DFT results

crystal  space group  theory  result
Cr2MoO6  P42/mnm  r²SCAN+U  average on-site force constant of Cr 333 N/m; average on-site force constant of Mo 487 N/m; average on-site force constant of O 237 N/m
GaO (gallium monoxide)  #92  r²SCAN  average on-site force constant of Ga 282 N/m; average on-site force constant of O 246 N/m
Ca(VO)2(PO4)2  #43  r²SCAN+U  average on-site force constant of Ca 93 N/m; average on-site force constant of V 442 N/m; average on-site force constant of P 992 N/m; average on-site force constant of O 333 N/m
LiSr2ReN4  #11  r²SCAN  average on-site force constant of Li 68 N/m; average on-site force constant of Sr 110 N/m; average on-site force constant of Re 958 N/m; average on-site force constant of N 258 N/m
Na2Mg2AsP  #99  r²SCAN  average on-site force constant of Na 25 N/m; average on-site force constant of Mg 101 N/m; average on-site force constant of As 102 N/m; average on-site force constant of P 100 N/m
A15 Mo3Ge  Pm-3n  r²SCAN  average on-site force constant of Mo 236 N/m; average on-site force constant of Ge 173 N/m
AgCuZnSnTe4  I-4  r²SCAN+rVV10  average on-site force constant of Ag 60 N/m; average on-site force constant of Cu 73 N/m; average on-site force constant of Zn 76 N/m; average on-site force constant of Sn 137 N/m; average on-site force constant of Te 116 N/m
Lu2Mo3O12  C2/c  r²SCAN  average on-site force constant of Lu 193 N/m; average on-site force constant of Mo 852 N/m; average on-site force constant of O 257 N/m